DFT results

Calculations on TiNbMoCu (F-43m, cubic) (+1% (001) biaxial strain) with PET-MAD-S 1.6 (machine-learned potential) yield an energy relative to the unstrained cell of 1.599 meV/atom and a mean in-plane stress, positive in tension of 1.612 GPa.

Calculations on InGaZnO4 (IGZO) (R3m, rhombohedral) (uniaxial strain ∥ [0001]: -1%) with PBEsol yield an energy relative to the unstrained cell of 0.650 meV/atom and a uniaxial stress, positive in tension of -1.756 GPa.

Calculations on 1T-hafnium diselenide (+2.25% shear deformation between [11-20] and [1-100]) with MACE-MPA-0+D3(BJ) (machine-learned potential) yield an energy relative to the unstrained cell of 1.895 meV/atom and a shear stress of 1.127 GPa.

With r2SCAN, we obtain for Mg3MoP4 (Pmn2_1, orthorhombic) (uniaxial strain ∥ [100]: -0.5%) an energy relative to the unstrained cell of 0.084 meV/atom and a uniaxial stress, positive in tension of -0.228 GPa.

With SevenNet-l3i5 (machine-learned potential), we obtain for TiPdAu (I4mm, tetragonal) (-3% [110] uniaxial strain, lateral dimensions fixed) an energy relative to the unstrained cell of 11.77 meV/atom and a uniaxial stress, positive in tension of -8.140 GPa.

With r2SCAN, we obtain for MgZnSc4Se8 (F-43m, cubic) (+1% (001) biaxial strain) an energy relative to the unstrained cell of 1.115 meV/atom and a mean in-plane stress, positive in tension of 0.774 GPa.

With PET-OMat-S (machine-learned potential), we obtain for Ti6HfNb2In3 (Cmmm, orthorhombic) (-1.2% (001) biaxial strain) an energy relative to the unstrained cell of 1.847 meV/atom and a mean in-plane stress, positive in tension of -1.368 GPa.

With PET-OMat-S+D3(BJ) (machine-learned potential), we obtain for C18H4Cl4As4S4 (P-1, triclinic) (uniaxial strain ∥ [001]: -3%) an energy relative to the unstrained cell of 1.221 meV/atom and a uniaxial stress, positive in tension of -0.757 GPa.

With PBEsol, we obtain for RbLiCd3O4 (Cm, monoclinic) (uniaxial strain ∥ [010]: +0.5%) an energy relative to the unstrained cell of 0.083 meV/atom and a uniaxial stress, positive in tension of 0.350 GPa.

Calculations on TiNi2 (Fd-3m, cubic) (uniaxial strain ∥ [001]: +1.6%) with EAM (force field) yield an energy relative to the unstrained cell of 1.497 meV/atom and a uniaxial stress, positive in tension of 2.242 GPa.

Calculations on InGa4AlP6 (Pmm2) (+2% uniaxial strain along [001]) with GFN1-xTB (tight binding) yield an energy relative to the unstrained cell of 1.958 meV/atom and a uniaxial stress, positive in tension of 1.410 GPa.

Calculations on NbAs (niobium arsenide) (I4_1md, tetragonal) (+1.8% shear deformation between [100] and [001]) with r2SCAN yield an energy relative to the unstrained cell of 1.397 meV/atom and a shear stress of 1.440 GPa.

Calculations on Cd3S2Te (Cm, monoclinic) (+1.5% (001) biaxial strain) with Stillinger-Weber (force field) yield an energy relative to the unstrained cell of 4.188 meV/atom and a mean in-plane stress, positive in tension of 1.592 GPa.

With MACE-MPA-0 (machine-learned potential), we obtain for Ti3Si5C8 (P3m1) (+1% biaxial strain in the (11-20) plane) an energy relative to the unstrained cell of 2.190 meV/atom and a mean in-plane stress, positive in tension of 3.033 GPa.

With TPSS, we obtain for ScInAlN3 (P3m1) (-2.25% uniaxial strain along [1-100], other dimensions held) an energy relative to the unstrained cell of 7.637 meV/atom and a uniaxial stress, positive in tension of -9.471 GPa.

Calculations on a 2D slab of WS2 (tungsten disulfide) (in-plane strain: +0.5%, biaxial) with PBEsol yield an energy relative to the unstrained cell of 0.680 meV/atom and a mean in-plane stress, positive in tension of 0.914 N/m.

With r2SCAN, we obtain for Mg2Zn3CdS2Se4 (P1, triclinic) ((100) plane strained biaxially by -4.5%, remaining dimensions unchanged) an energy relative to the unstrained cell of 45.72 meV/atom and a mean in-plane stress, positive in tension of -7.509 GPa.

With r2SCAN, we obtain for In5P4Sb (I-4m2, tetragonal) (-2% (001) biaxial strain) an energy relative to the unstrained cell of 6.123 meV/atom and a mean in-plane stress, positive in tension of -1.823 GPa.

Calculations on Hg2Zn4S3Se3 (P3m1, trigonal) (+2% [0001] uniaxial strain, lateral dimensions fixed) with PBEsol yield an energy relative to the unstrained cell of 3.292 meV/atom and a uniaxial stress, positive in tension of 2.299 GPa.

Calculations on ScInN2 (R3m, rhombohedral) (uniaxial strain ∥ [0001]: +0.75%) with vdW-DF-cx yield an energy relative to the unstrained cell of 0.448 meV/atom and a uniaxial stress, positive in tension of 1.308 GPa.